DFT results

At the r²SCAN with HSE06 band edges level, nitrogen incorporated on the oxygen sublattice in monoclinic sodium ditellurite (space group #15) (site 8f at 0.15 0.5 0.25) (remark: further charges may be stable) shows a full width at half maximum of the emission band at 300 K for electron capture at charge 0 of 0.63 eV.
According to r²SCAN with HSE06 band edges, vanadium incorporated on the titanium sublattice in orthorhombic Ca2TiO4 (space group #62) has a PL FWHM (300 K, hole capture, initial charge 0) of 0.73 eV.
According to r²SCAN with HSE06 band edges, a vacancy on the yttrium sublattice in perovskite yttrium orthoscandate has a full width at half maximum of the emission band at 300 K for electron capture at charge -2 of 0.67 eV.
At the r²SCAN with HSE06 band edges level, Ta on Mg's site in MgTa2O6 (space group P42/mnm) (remark: further charges may be stable) shows a PL FWHM (300 K, hole capture, initial charge +2) of 0.72 eV.
At the r²SCAN+rVV10 with HSE06 band edges level, Sn on Se's site in 2H-WSe2 (space group P63/mmc) shows a full width at half maximum of the emission band at 300 K for electron capture at charge 0 of 0.20 eV.
According to r²SCAN with HSE06 band edges, tin incorporated on the bismuth sublattice in tetragonal scheelite bismuth orthovanadate has a PL FWHM (300 K, hole capture, initial charge -1) of 0.53 eV.
According to r²SCAN with HSE06 band edges, hydrogen in an interstitial position in cubic carbon (space group #227) has a full width at half maximum of the emission band at 300 K for electron capture at charge +1 of 1.12 eV.
At the r²SCAN with HSE06 band edges level, a native copper interstitial in tetragonal AgCu2PS4 (space group #121) (remark: further charges may be stable) shows a PL FWHM (300 K, hole capture, initial charge -1) of 0.32 eV.
At the r²SCAN with HSE06 band edges level, hydrogen in an interstitial position in tetragonal hafnium titanate (space group #88) shows a PL FWHM (300 K, hole capture, initial charge 0) of 0.63 eV.
At the r²SCAN with HSE06 band edges level, a vacancy on the sodium sublattice in orthorhombic Na2LuMoO4(PO4) (space group #73) shows a full width at half maximum of the emission band at 300 K for electron capture at charge 0 of 0.84 eV.
At the DFT-HSE06 level, a vacancy on the zinc sublattice in tetragonal MgZnSe2 (space group #115) shows a full width at half maximum of the emission band at 300 K for electron capture at charge -1 of 0.38 eV.
At the r²SCAN with HSE06 band edges level, fluorine incorporated on the oxygen sublattice in monoclinic LiTa3O8 (space group #15) (site 8f at 0.15 0.05 0.06) (remark: further charges may be stable) shows a PL FWHM (300 K, hole capture, initial charge 0) of 0.69 eV.
According to r²SCAN with HSE06 band edges, a native selenium interstitial in monoclinic YSc3Se6 (space group #11) (remark: further charges may be stable) has a full width at half maximum of the emission band at 300 K for electron capture at charge +2 of 0.33 eV.
According to r²SCAN+rVV10 with HSE06 band edges, oxygen incorporated on the phosphorus sublattice in cubic In4AsP3 (space group #215) has a PL FWHM (300 K, hole capture, initial charge 0) of 0.21 eV.
At the DFT-HSE06 level, rhodium incorporated on the indium sublattice in rhombohedral IGZO (space group #160) shows a full width at half maximum of the emission band at 300 K for electron capture at charge +1 of 0.56 eV.
According to r²SCAN with HSE06 band edges, nitrogen incorporated on the oxygen sublattice in pre-perovskite lead titanium oxide (site 8h at 0.03 0.6 0) has a full width at half maximum of the emission band at 300 K for electron capture at charge 0 of 0.63 eV.